DFT results

Mo2C in Pbcn, (111) surface, ending in Mo over Mo, Mo and 2 C
functional: r²SCAN
Δz of surface Mo (positive away from the slab center): -0.24 Å

InSbSe₂ in No. 166, (0001) surface, terminated by a half layer of In over Se
functional: r2SCAN+rVV10
Δz of surface In (positive away from the slab center): -0.05 Å

YTiGe in P4/nmm, (100) surface, ending in YTiGe over YTiGe
functional: r²SCAN
Δz of surface Y (positive away from the slab center): -0.02 Å
Δz of surface Ti (positive away from the slab center): -0.12 Å
Δz of surface Ge (positive away from the slab center): -0.13 Å

MgCd2S3 in Cmc21, (110) surface, ending in MgCdS2 over Cd2S2
functional: r²SCAN
Δz of surface S (positive away from the slab center): 0.11 Å
Δz of surface Cd (positive away from the slab center): -0.43 Å
Δz of surface Mg (positive away from the slab center): -0.40 Å

cubic perovskite cesium tribromogermanate, (310) surface, terminated by a half layer of CsGeBr over 2 Br
functional: r2SCAN+rVV10
Δz of surface Cs (positive away from the slab center): -0.35 Å
Δz of surface Ge (positive away from the slab center): 0.02 Å
Δz of surface Br (positive away from the slab center): -0.14 Å

Ni₂Si₂Zr in No. 139, (103) surface, terminated by Ni over Si
functional: r²SCAN
Δz of surface Ni (positive away from the slab center): -0.28 Å

AlCeCo in No. 12, (001) surface, terminated by Ce over CoAl
functional: r²SCAN
Δz of surface Ce (positive away from the slab center): -0.10 Å

AlAu₂Ba in No. 62, (100) surface, terminated by Au over Au and Ba
functional: r²SCAN
Δz of surface Au (positive away from the slab center): -0.21 Å